ordered VSe₀.₂₅S₀.₇₅ (#6) / vdW-DF-C09 (remark: doubtful: it includes the strain energy of another functional's geometry) / formation energy -1.09 eV/atom
Cd2Zn3S5 (Cm), neutral Cd vacancy (site 1 of 2), 30-atom cell / DFT (PBEsol) (remark: doubtful: the moment doesn't fit the electron count, so bands are partly filled on this k-mesh) / net spin moment of the cell 0.600 μB / largest spin moment on one atom 0.103 μB
Sn₃SeS₃ (#11) / r²SCAN + spin-orbit coupling (remark: The undoped crystal's own electrons and holes change the coefficient by 10 μV/K or more up to 10¹⁹ per cm³ at 300 K, up to 10²⁰ at 600 K and up to 10²⁰ at 900 K, and the second set's often at heavier doping and lower temperature too. Those values, of which some even have their sign reversed, hang on the overlap, and on giving electrons and holes the same relaxation time. r2SCAN can close a real gap. HSE06 gives these bands a gap of 0.20 eV) / undoped Seebeck coefficient with scattering by density of states (300 K) 5 μV/K / undoped Seebeck coefficient with scattering by density of states (600 K) 46 μV/K / undoped Seebeck coefficient with scattering by density of states (900 K) 50 μV/K
YPt₄ZnAl₂ (#166) / DFT (r2SCAN) (remark: metallic, and in good metals electrons carry most of the heat) / bulk over shear modulus 2.50 / longitudinal sound speed 4.30 km/s / transverse sound speed 2.19 km/s / mean sound speed 2.46 km/s / Debye temperature 286 K / minimum lattice thermal conductivity 0.74 W/(m K)
SmNiSi₃ (#65) / DFT (r2SCAN) / unscreened plasma energy of free electrons 4.06 eV / least unscreened plasma energy over polarisations 2.56 eV / lowest plasmon 17.05 eV / sunlight absorbed by an opaque piece 48 % / daylight through a 10 nm film 22 % / width of hyperbolic range 0.00 eV
Sc₂Fe₂Ge₂C (#12) / DFT (r2SCAN) / elastic constant (C44) 105 GPa / elastic constant (C55) 70.5 GPa / elastic constant (C66) 69.0 GPa / elastic constant (C15) 16.7 GPa / elastic constant (C25) 2.6 GPa / elastic constant (C35) 3.8 GPa
amorphous Sb34Ge29Te37 / r²SCAN with HSE06's shift (remark: a learned potential made the glass) / refractive index at 1550 nm 5.394
In4AlSb5 (I-4) / DFT (r2SCAN) / calculated smallest direct gap 0.417 eV